With DFT-HSE06, we obtain for H at an interstitial site in orthorhombic Nb₂Cs₅S₄Cl₉ [Immm] (remark: further charges may be stable) a (+1/-1) transition level above the valence band of 1.16 eV and a (+1/-1) transition level below the conduction band of 1.52 eV. With r2SCAN+rVV10, we obtain for orthorhombic CeCs₂AsS₃Cl₂ [Pnma] a hull distance of 9 meV atom⁻¹, a cohesive energy of the solid of 4.08 eV/atom and a mass per unit volume of 3.96 g/cm3. With r2SCAN + SOC, we obtain for C4H6N4O4 [P-1] a SOC-induced valence-band spin splitting of 0.00 meV, a valence-band spin-splitting strength αv of 0.00 eV Å, a spin splitting of the conduction band of 0.00 meV and a spin-splitting coefficient α for conduction electrons of 0.00 eV Å. Calculations on triclinic C₄H₆FKN₂O₆S [P-1] with r2SCAN+rVV10 yield a me* at 18° from the (010) plane normal of 7.7 m₀ and an electron effective mass along a direction 10° from [10−1] of 18 m₀. Calculations on tetragonal PtNi₁₄V [P4/mmm] with DFT-r2SCAN yield a net magnetization of 0.47 T and a spin polarization at EF of -72 %. With r2SCAN+SOC, we obtain for Ag on the Sc site in trigonal Sc₂C [P-3m1] (1 in 18) a substitution energy of 1.78 eV. With DFT-r2SCAN, we obtain for monoclinic RuMgCa₂O₆ [P2₁/c] a bulk modulus K of 148 GPa. Calculations on a Pt₂Te₃ contact to GaN(0001) with r2SCAN with HSE06 band edges (remark: this method failed its lab check) yield an Ec − EF at the interface of 0.54 eV and an EF − Ev at the interface of 2.61 eV.